formula & space group & case & theory & remark & result \\
\hline
Y$_2$TiPd$_3$Ga$_4$ & P$\bar{4}$m2 & - & r²SCAN & - & 4s orbital population per Ga atom (occupied states) 1.2; occupied Ga 4s band center relative to the Fermi level -6.63 eV; 4p orbital population per Ga atom (occupied states) 2.3; occupied Ga 4p band center relative to the Fermi level -2.65 eV \\
Sr$_2$ZnRhO$_6$ & R$\bar{3}$ & - & r²SCAN & - & magnetization M 0.00 μB per atom \\
ordered RbSbSe$_{1.5}$S$_{0.5}$ & P1 & substitutional N on the Se site, Wyck. 1a, frac. coords. 0.8 0.63 0.46 & DD-RSH-CAM & further charges may be stable & (0/-1) defect level above the top of the valence band 1.14 eV; (0/-1) defect level below the bottom of the conduction band 1.51 eV \\
ordered Mg$_{0.8}$Zn$_{0.2}$O & R$\bar{3}$m & +0.8% (0001) biaxial strain & r²SCAN & - & calculated minimum direct band gap 4.168 eV \\
MnRu$_3$ & Imm2 & - & r²SCAN & - & shortest Mn–Ru bond length 2.63 Å; shortest Ru–Ru distance 2.63 Å \\
ordered Si$_{0.5}$Sn$_{0.5}$ & P$\bar{6}$m2 & under 1 GPa pressure & B1WC & - & calculated minimum direct band gap 0.879 eV \\
CaCoPdSi$_2$ & I$\bar{4}$m2 & - & r²SCAN & - & magnetization M 0.00 μB per atom \\
wurtzite BeTe & P6$_3$mc & - & r²SCAN & - & valence-band hole effective mass within the ab plane 0.52 m_e; c-axis hole mass m$_h$,c 0.85 m_e \\
As2TeSe2 & C2/m & - & rev-vdW-DF2 & - & volumetric mass density 5.64 g/cc; energy relative to competing phases 2 meV/atom \\
CHN$_5$O$_3$ & Cc & - & MACE-MPA-0 (machine-learned potential) & doubtful: it includes the strain energy of another functional's geometry & formation energy per atom 0.01 eV per atom \\
Y$_4$CAsSe$_2$ & P2/m & - & r²SCAN & - & Y 4d partial density of states at the Fermi level per eV per Y atom 0.40; C 2p partial density of states at the Fermi level per eV per C atom 0.070; As 4s partial density of states at the Fermi level per eV per As atom 0.002; As 4p partial density of states at the Fermi level per eV per As atom 0.063; Se 4p partial density of states at the Fermi level per eV per Se atom 0.055 \\
Ba10Y5Cu15O33 & P-1 & - & r²SCAN & - & formation energy per atom -2.08 eV per atom \\
GdTbO$_2$Se & P3m1 & - & r²SCAN & 4f levels left out & energy above hull (E$_{hull}$) 1 meV/atom; volumetric mass density 7.98 g/cc; net magnetisation (Tb-4f moments not included) 0.00 μB per formula unit \\
Fe$_2$Ni & C2/m & - & r²SCAN & - & shortest Fe–Ni bond length 2.44 Å; shortest Fe–Fe distance 2.45 Å \\
AcAg(SeO3)2 & R-3 & - & r²SCAN & - & E(VB) − E(VB−1) 0.00 eV \\
ordered Mg$_{0.25}$Cd$_{0.25}$Zn$_{0.5}$Te$_{0.25}$Se$_{0.75}$ & Cm & under +0.75% shear between [010] and [001] & GGA-PBEsol & - & E$_{strained}$ − E$_{unstrained}$ 0.096 meV/atom; τ 0.157 GPa \\
ScZrCuZn & P4mm & - & MACE-MPA-0 (machine-learned potential) & - & lowest zone-centre optic mode frequency (negative when imaginary) 98.00 cm^-1 \\
NiFeO(PO$_4$) & Pnma & - & r2SCAN+U & - & formation energy per atom -2.00 eV per atom \\
L21 Co$_2$FeAl(100) on an orthorhombic OsP$_2$(101) substrate & - & - & r2SCAN+rVV10 & - & shortest interfacial contact distance 2.13 Å; potential step due to the interface dipole -0.57 eV \\
MnPd & P4/mmm & - & PBEsol+SOC & not the ground state; doubtful: the average over energy may be far from the value at the Fermi level itself, and can even change the other way & DOS within ~0.2 eV of E$_F$ 0.494 states/eV per atom \\
Sr$_2$ZnWO$_6$ & P2$_1$/c & conduction-band electrons & HSE06 + SOC & - & Seebeck coefficient (1e+18 cm⁻³ doping, 900 K) -831 μV K⁻¹; Seebeck coefficient (1e+19 cm⁻³ doping, 900 K) -633 μV K⁻¹; Seebeck coefficient (1e+20 cm⁻³ doping, 900 K) -435 μV K⁻¹; Seebeck coefficient (1e+21 cm⁻³ doping, 900 K) -238 μV K⁻¹ \\
GdCoAl4Si2 & P4/mmm & - & r²SCAN & - & magnetization M 0.00 μB per atom \\
EuTiO$_3$Cl & C2/m & for T = 600 K & r²SCAN & - & force from third-order IFCs as % of that from second-order IFCs at classical thermal displacements 21; percentage share of four-phonon interactions in the scattering of heat-conducting phonons 13; wave-like tunneling share of κ$_L$ in percent 26 \\
Sc$_4$Ni$_3$Ga$_{16}$ & P4/mmm & - & r²SCAN & - & mean Bader basin volume V$_{Bader}$ of Sc 11.4 Å^3; mean Bader basin volume V$_{Bader}$ of Ni 14.0 Å^3; mean Bader basin volume V$_{Bader}$ of Ga 17.5 Å^3 \\
Zr2Pd2Ga3 & C2/m & - & r²SCAN & - & zz component of the Zr electric-field-gradient tensor in its principal axis system 0.35 ×10²¹ V/m²; EFG asymmetry parameter η at the Zr site 0.88; magnitude of C$_Q$(Zr) 1.50 MHz; frequency of the uppermost Zr NQR line 0.403 MHz; zz component of the Pd electric-field-gradient tensor in its principal axis system -4.79 ×10²¹ V/m²; EFG asymmetry parameter η at the Pd site 0.15 \\
Y$_{10}$NiAl$_3$ (10$\bar{1}$0) surface & P6$_3$/mmc & - & r²SCAN & - & work function Φ 2.98 eV \\
RbK(OH)Cl & P2$_1$/m & - & r²SCAN & - & zz component of the H electric-field-gradient tensor in its principal axis system 4.62 ×10²¹ V/m²; EFG asymmetry parameter η at the H site 0.01; magnitude of C$_Q$(H) 0.320 MHz; frequency of the uppermost H NQR line 0.240 MHz; zz component of the Cl electric-field-gradient tensor in its principal axis system -0.52 ×10²¹ V/m²; EFG asymmetry parameter η at the Cl site 0.48 \\
Na$_3$NiO$_3$ & P$\bar{1}$ & - & r2SCAN+U shifted to the HSE06 gap & - & optical absorption edge at 1 μm⁻¹ (direct transitions only) 3.29 eV; calculated offset of the absorption onset above the band gap 0.12 eV; optical absorption edge at 10 μm⁻¹ (direct transitions only) 3.58 eV; absorption coefficient at 589 nm from direct transitions 0.00 per μm; ideal solar cell efficiency for a 0.5 μm thick absorber with direct absorption only 2.4 % \\
ordered Ga$_{0.75}$Al$_{0.25}$As$_{0.5}$Sb$_{0.5}$ & R3m & -2% strain applied along the [1$\bar{1}$00] axis & GAM & - & lowest zone-centre optic mode frequency (negative when imaginary) 42.76 cm^-1 \\
La$_2$ScPd$_3$Ge$_4$ & P$\bar{4}$m2 & - & r²SCAN & - & shortest Pd–Ge bond length 2.53 Å; shortest Sc–Ge bond length 2.72 Å; shortest La–Ge bond length 3.30 Å \\
KBaFeO$_3$ & Cmce & - & r2SCAN+U and HSE06 & - & wavenumber of the most intense infrared band 586 cm^-1; intensity of the strongest IR band 723 km/mol; total IR intensity 3282 km/mol; highest infrared-active longitudinal optical mode frequency 783 cm^-1 \\
monoclinic K$_2$TeCl$_6$ & - & conduction-band electrons & r2SCAN + SOC & - & Seebeck coefficient (1e+18 cm⁻³ doping, 300 K) -564 μV K⁻¹; Seebeck coefficient (1e+19 cm⁻³ doping, 300 K) -369 μV K⁻¹; Seebeck coefficient (1e+20 cm⁻³ doping, 300 K) -196 μV K⁻¹; Seebeck coefficient (1e+21 cm⁻³ doping, 300 K) -66 μV K⁻¹ \\